[r²SCAN] FeCo4Al (space group C2/m), neutral Co vacancy: ΔM_tot per vacancy = -1.85 Bohr magnetons
[r²SCAN] Al₃Co₄Y₄Lu (space group Pmc2₁, No. 26), neutral yttrium vacancy: ΔM_tot per vacancy = 0.22 Bohr magnetons
[r²SCAN] Sc₆GeSe₅ (space group C2/m, No. 12), neutral selenium vacancy: ΔM_tot per vacancy = 0.00 Bohr magnetons
[r²SCAN] wurtsalt ZrZnN₂ (space group P3m1, No. 156), neutral nitrogen vacancy: ΔM_tot per vacancy = 0.00 Bohr magnetons
[r²SCAN+rVV10] BiInSe3 (space group R3m), neutral Se vacancy: ΔM_tot per vacancy = 0.00 Bohr magnetons
[r²SCAN] Zn₃Se₂S (space group Cc, No. 9), neutral selenium vacancy: ΔM_tot per vacancy = 0.00 Bohr magnetons
[r²SCAN] beta-Nb₂N, neutral nitrogen vacancy: ΔM_tot per vacancy = 0.00 Bohr magnetons
[r²SCAN] Zr₃YN₄ (space group R3̄m, No. 166), neutral nitrogen vacancy: ΔM_tot per vacancy = 0.00 Bohr magnetons
[r²SCAN+U] MgVO2 (space group I41/amd), neutral V vacancy: ΔM_tot per vacancy = 3.25 Bohr magnetons
[r²SCAN] TaAgO₃ (space group R3̄c, No. 167), neutral silver vacancy: ΔM_tot per vacancy = 0.00 Bohr magnetons
[GGA-PBEsol] kusachiite (CuBi₂O₄), neutral oxygen vacancy: ΔM_tot per vacancy = 0.26 Bohr magnetons
[r²SCAN] Mo₆Ti₁₈N₂₃ (space group Pmmm, No. 47), neutral nitrogen vacancy: ΔM_tot per vacancy = 0.00 Bohr magnetons
[r²SCAN] CdGa32Al3N36 (space group P3), neutral N vacancy: ΔM_tot per vacancy = 0.63 Bohr magnetons
[r²SCAN+rVV10] BeAg₂SiTe₄ (space group I4̄, No. 82), neutral silver vacancy: ΔM_tot per vacancy = 0.00 Bohr magnetons
[r²SCAN] Y4Pt3Si (space group Pmm2), neutral Y vacancy: ΔM_tot per vacancy = 0.00 Bohr magnetons